Computed values

| compound | space group | functional | result |
|---|---|---|---|
| SrLiBi | P-6m2 | PET-OMat-S (machine-learned potential) | volume of the unit cell 92.77 Å³; number of atoms in the cell 3; volume per atom 30.92 Å³ |
| Na3NiH5 | Cmcm | r²SCAN | volume of the unit cell 384.5 Å³; number of formula units Z 4 |
| ScIr2AuB2 | Cmmm | PBEsol | volume of the unit cell (12 atoms) 160.7 Å³ |
| Li3AgI4 | Pmn2_1 | r2SCAN+rVV10 | volume of the unit cell 521.8 Å³; number of atoms in the cell 16 |